Task: estimate the DFT (r2SCAN) result for Zr2Se [#194].
Answer: minimum optical phonon frequency ω_min at the Γ point (imaginary modes negative) 82.03 cm^-1

Task: estimate the r2SCAN+rVV10 result for monolayer PdSe2 on Pb(111).
Answer: unrelaxed work of separation W_sep 0.474 J/m^2, interlayer spacing at the contact 2.93 Å, contact work function 3.90 eV and vacuum-level shift ΔE_vac upon sheet adsorption 0.594 eV

Q: What does DFT (r2SCAN) give for Y3ScC2Se2 [P3m1]?
A: The volume is 19.3 Å^3/atom.

Q: What does DFT (r2SCAN) give for Ta2Pd9Te [#123]?
A: The shortest Ta–Pd bond length is 2.66 Å, the closest Pd–Pd contact distance is 2.75 Å and the shortest Pd–Te bond length is 2.80 Å.

Task: estimate the r2SCAN+rVV10 result for Ag5SiTe6 [#12].
Answer: DOS(E_F) 0.44 per eV per atom

Q: What does DFT (r2SCAN) give for Ba3ScHf2O9 [#164]?
A: The ρ × λ (worst axis) is 57.9 ×10⁻¹⁶ Ω m² and the spin polarization P of the electric current is -100 %.

Task: estimate the evGW0 result for Ba2MgAsP [#36].
Answer: calculated electronic band gap 1.81 eV

Task: estimate the r2SCAN+rVV10 result for cubic silver(100) deposited on orthorhombic barium zinc oxysulfide (010).
Answer: smallest cross-interface atomic separation 2.69 Å and interfacial dipole shift 0.68 eV

Q: What does DFT (r2SCAN) give for In3S4 [#12]?
A: The ρ(300 K) is 78.6 micro-ohm cm.

Task: estimate the DFT (r2SCAN) result for Li2CaPaSe4 [#119].
Answer: ΔH_f -1.73 eV/atom

Q: What does r2SCAN+U+rVV10 give for cesium chromium trichloride [#15]?
A: The shear elastic modulus is 9.4 GPa, the Young's modulus is 24.2 GPa, the Poisson's ratio is 0.29, the mass density is 3.53 g/cm3, the bulk modulus is 19.3 GPa and the elastic anisotropy index Aᵁ is 1.5.

Task: estimate the r2SCAN with spin–orbit coupling result for holes in K2ZrO3 [Pnma].
Answer: Seebeck coefficient α for a doping density of 1e+18/cm³ at 600 K 758 μV/K, Seebeck coefficient α for a doping density of 1e+19/cm³ at 600 K 559 μV/K, Seebeck coefficient α for a doping density of 1e+20/cm³ at 600 K 362 μV/K and Seebeck coefficient α for a doping density of 1e+21/cm³ at 600 K 173 μV/K

Q: What does DFT (r2SCAN) give for a (112) slab of YCuAs2 [#129]?
A: The work function Φ is 4.26 eV.

Task: estimate the DFT (r2SCAN) result for EuAuIn4 [#63].
Answer: C44 17.8 GPa, C55 37.7 GPa and C66 18.4 GPa

Task: estimate the Stillinger-Weber (force field) result for Zn10S2TeSe7 [#1] (near configuration) (remark: doubtful: the cell, or its vacuum, may be too small for this result).
Answer: binding energy E_b of the defect pair (negative for attraction) -0.009 eV

Q: What does DFT (r2SCAN) give for Ba2SnOF6 [#9]?
A: The electron effective mass m_e* at 2° from c is 0.56 mₑ, the effective mass of electrons at an angle of 2° to the normal of the (100) plane is 0.81 mₑ and the electron effective mass along the b axis is 0.82 mₑ.